First-principles data

Within N12, C4H3N3 (Pc) (+4.5% uniaxial strain along [001]) (remark: doubtful) is found to have an electron effective mass of 3.43 m_e.

Within r2SCAN, RhSi4As4 (P1, #1) is found to have a Rh 4d contribution to N(EF) in states per eV per Rh atom of 0.62, a Si 3p contribution to N(EF) in states per eV per Si atom of 0.19, an As 4s contribution to N(EF) in states per eV per As atom of 0.075 and an As 4p contribution to N(EF) in states per eV per As atom of 0.13.

Rh2WIn (P4/mmm) was studied in r2SCAN, where its main component Vzz of the EFG tensor at Rh equals 2.91 ×10²¹ V/m², its quadrupole asymmetry parameter for rhodium equals 0.00, its main component Vzz of the EFG tensor at W equals 6.56 ×10²¹ V/m², its quadrupole asymmetry parameter for tungsten equals 0.00, its main component Vzz of the EFG tensor at In equals -4.67 ×10²¹ V/m² and its quadrupole asymmetry parameter for indium equals 0.00.

Within r2SCAN, Mg2Pd2Sn intermetallic (P4/mbm, #127) is found to have a width of the energy range where the principal components of Re ε differ in sign of 0.00 eV and an interband ε2 averaged over 800–2500 nm of 51.

Within PBEsol, BaSr2CaS4 (barium strontium calcium sulfide) (P2/m, #10) is found to have a mean atomic volume of 27 A^3/atom.

Within r2SCAN, the (110) surface of Heusler Rh2CuSn (Fm-3m) (6.5 Å film) is found to have an electron work function of 4.8 eV.

Within r2SCAN, NbRh6Pt2 intermetallic (C2/m, #12) (remark: metallic, and in good metals electrons carry most of the heat) is found to have a bulk/shear modulus ratio of 1.99, a longitudinal speed of sound of 5.69 km/s, a vt of 3.12 km/s, a Debye sound velocity vD of 3.48 km/s, a Debye temperature of 425 K and a minimum lattice thermal conductivity of 1.1 W/m·K.

Within HSE06+BSE, C6H12N2PdS4 (P-1, #2) (-3% (100) biaxial strain) is found to have a lowest bright exciton energy of 2.444 eV.

Pd3AgS (palladium silver sulfide) (Pma2, #28) was studied in r2SCAN, where its main component Vzz of the EFG tensor at Ag equals 5.09 ×10²¹ V/m², its quadrupole asymmetry parameter for silver equals 0.23, its main component Vzz of the EFG tensor at S equals 1.08 ×10²¹ V/m², its quadrupole asymmetry parameter for sulfur equals 0.07, its magnitude of the S quadrupole coupling constant equals 1.82 MHz and its highest-frequency S NQR line equals 0.910 MHz.

The (110) surface of Cs2Ni2W3O12 (P213) was studied in r²SCAN+U (remark: perhaps lowered by a distortion), where its surface energy equals 0.5 J/m^2.

V5MnSi2 (vanadium manganese silicide) (P-4m2, #115) was studied in r2SCAN (remark: metallic, and in good metals electrons carry most of the heat), where its bulk/shear modulus ratio equals 1.41, its longitudinal speed of sound equals 7.50 km/s, its vt equals 4.52 km/s, its Debye sound velocity vD equals 5.00 km/s, its Debye temperature equals 643 K and its minimum lattice thermal conductivity equals 1.7 W/m·K.

The (010) surface of LaCo2Zn5 (Immm) (10.8 Å film) was studied in PBEsol, where its electron work function equals 4.1 eV.

Within r2SCAN, Ca2InBiN (calcium indium bismuth nitride) (P4/mmm, #123) is found to have an intensity reflection coefficient at 450 nm of 56 %, an intensity reflection coefficient at 550 nm of 51 %, an intensity reflection coefficient at 633 nm of 51 % and an intensity reflection coefficient at 650 nm of 50 %.

CoPtF6 (cobalt platinum fluoride) (R-3, #148) was studied in r²SCAN+U, where its C15 equals -0.7 GPa.

1L BiOBr on a Ru(11-20) electrode was studied in r²SCAN+rVV10 with HSE06 band edges (remark: this method failed a lab check: a barrier's change between two contacts, against spectra), where its n-SBH equals -0.475 eV and its p-SBH equals 3.59 eV.

BaAgRhF6 (barium silver rhodium fluoride) (P312, #149) was studied in HSE06, where its ε∞ equals 2.38, its optical refractive index equals 1.54, its linear birefringence equals 0.054, its normal-incidence reflectivity from ε∞ equals 0.046 and its high-frequency polarizability α∞ equals 11.9 Å³ per formula unit.

Within r²SCAN+U+rVV10 shifted to the HSE06 gap, Tl5FeCl8 (F-43m) is found to have a long-wavelength index of refraction of 1.93, an ε∞ of 3.73, a refractive index at 589 nm of 2.07, a direct absorption edge (α = 1 μm⁻¹) of 2.31 eV, a calculated offset of the absorption onset above the band gap of 0.08 eV and a direct absorption edge (α = 10 μm⁻¹) of 2.59 eV.

BaLaMg2Sn2 intermetallic (P-3m1, #164) was studied in r2SCAN, where its interband ε2 averaged over 800–2500 nm equals 18.

SrHClF2 (P21/m, #11) was studied in r2SCAN, where its main component Vzz of the EFG tensor at Sr equals -1.42 ×10²¹ V/m², its quadrupole asymmetry parameter for strontium equals 0.21, its magnitude of the Sr quadrupole coupling constant equals 10.5 MHz, its highest-frequency Sr NQR line equals 1.74 MHz, its main component Vzz of the EFG tensor at H equals 1.64 ×10²¹ V/m² and its quadrupole asymmetry parameter for hydrogen equals 0.01.

Within r²SCAN+rVV10, Cs3Hg2SnBr9 (P-3m1) is found to have an imaginary part of the interband dielectric function at 0.5 eV of 0.00, an imaginary part of the interband dielectric function at 0.75 eV of 0.02, an imaginary part of the interband dielectric function at 1 eV of 5.7, an imaginary part of the interband dielectric function at 1.25 eV of 16, an imaginary part of the interband dielectric function at 1.5 eV of 4.2 and an imaginary part of the interband dielectric function at 2 eV of 1.2.

Within r²SCAN and r²SCAN+rVV10, GaSiTe3 (P-31m, #162) is found to have a low-frequency dielectric constant of 22.

Within r2SCAN, AgAlS2 (silver aluminum sulfide) (P3m1, #156) is found to have a mass density of 4.51 g/cc, a decomposition energy ΔEd (compound minus competing phases) of 75 meV per atom and a cohesive energy of 3.93 eV/atom. In experiments on AgAlS2 (chalcopyrite, I-42d), the density is 3.94 g/cm³.

Within r²SCAN+U, MgNi2O4 (magnesium nickel oxide) (I41/amd, #141) (remark: without LO-TO splitting) is found to have an ω_max(Γ) of 679 cm-1.

Within TM, Bi3SbSe2Te4 (Pm, #6) (+1% (010) biaxial strain) is found to have a calculated electronic band gap of 0.4 eV.

Within PBEsol, Pb2SrS3 (Immm) is found to have a formation enthalpy of -1.1 eV/atom.

Sc2Rh3Sn (P-3m1) was studied in r2SCAN (remark: elastically unstable), where its C11 equals 237 GPa, its C12 equals 137 GPa, its C13 equals 117 GPa, its C33 equals 259 GPa, its C44 equals 13.4 GPa and its C14 equals -39.4 GPa.

Within r²SCAN+SOC, p-type conduction in Pd3V2S8 (palladium vanadium sulfide) (P-3m1, #164) (remark: The undoped crystal's own electrons and holes change the coefficient by 10 μV/K or more up to 10¹⁹ per cm³ at 900 K, and the second set's often at heavier doping and lower temperature too. Those values hang on the gap, and on giving electrons and holes the same relaxation time. r2SCAN usually makes a gap too narrow. HSE06 gives these bands a gap of 1.71 eV) is found to have a thermopower S with 1e+18 carriers/cm³ at 900 K of 71 μV/K, a thermopower S with 1e+19 carriers/cm³ at 900 K of 570 μV/K, a thermopower S with 1e+20 carriers/cm³ at 900 K of 405 μV/K and a thermopower S with 1e+21 carriers/cm³ at 900 K of 212 μV/K.

Ba3PTe (P21/m) was studied in r²SCAN+rVV10, where its C11 equals 42.7 GPa, its C12 equals 21.1 GPa, its C13 equals 16.8 GPa, its C22 equals 54.3 GPa, its C23 equals 12.4 GPa and its C33 equals 51.0 GPa.

Within r²SCAN+U, Sr2NiOsO6 (strontium nickel osmium oxide) (R-3, #148) is found to have a density of states at the Fermi energy including spin-orbit interaction of 0.40 per eV per atom.

Na4ZnAs2 (R-3m) was studied in WC, where its frequency of the lowest Γ-point optical mode (negative values denote imaginary frequencies) equals 26.12 cm-1.

Within r²SCAN+rVV10, Ba3PtS2 (barium platinum sulfide) (Immm, #71) is found to have a vibrational free energy at 50 K of 19 meV per atom, a vibrational free energy at 100 K of 12 meV per atom, a vibrational free energy at 200 K of -16 meV per atom, a vibrational free energy at 298 K of -57 meV per atom, a vibrational free energy at 600 K of -224 meV per atom and a vibrational free energy at 1000 K of -506 meV per atom.

Within r2SCAN, InGeO3 (P-31m) is found to have a vibrational free energy at 50 K of 66 meV per atom, a vibrational free energy at 100 K of 65 meV per atom, a vibrational free energy at 200 K of 56 meV per atom, a vibrational free energy at 298 K of 39 meV per atom, a vibrational free energy at 600 K of -48 meV per atom and a vibrational free energy at 1000 K of -219 meV per atom.